DFT results

Ba₃P₂O₂Se₆ [P3̄m1]
functional: r2SCAN
unit-cell volume (Z = 1): 365.3 Å³
volume per atom: 28.10 Å³

ScZr2ZnN [P4/mmm]
functional: rev-vdW-DF2
cell volume (5 atoms): 85.34 Å³

Pb₂SeTe [R3m]
functional: PBE
cell volume (hexagonal axes): 514.8 Å³
number of formula units Z: 3

Lu₂FeCo₅B₂ [P4/mbm]
functional: r2SCAN
cell volume (Z = 2): 234.2 Å³

Ti₅Ta [P6̄2m]
functional: r2SCAN+rVV10
volume of the unit cell (6 atoms): 104.0 Å³
volume per atom: 17.34 Å³

Ba₃SeO₆ [R3̄]
functional: PBE0
volume of the unit cell (hexagonal axes): 470.6 Å³
number of formula units Z: 3

Ta₄Nb₄NiPd₃ [I4mm]
functional: MACE-MPA-0 (machine-learned potential)
cell volume (Z = 2): 401.6 Å³

ordered Mg₀.₅Cd₀.₅I₂ [P2/m]
functional: r2SCAN+D3(BJ)
cell volume: 212.3 Å³
number of atoms in the cell: 6
volume per atom: 35.38 Å³

LaHgGa₂Al₄ [P4/mmm]
functional: r2SCAN
unit cell volume (Z = 1): 164.8 Å³
volume per atom: 20.60 Å³

TcCl4 [Pbca]
functional: r2SCAN+rVV10
conventional cell volume (Z = 8): 971.6 Å³

AlSiSbN₄ [R3]
functional: LDA
unit cell volume (hexagonal axes, 21 atoms): 351.4 Å³

BaLa₂ZnO₅ [I4/mcm]
functional: r2SCAN0
cell volume V (36 atoms): 546.1 Å³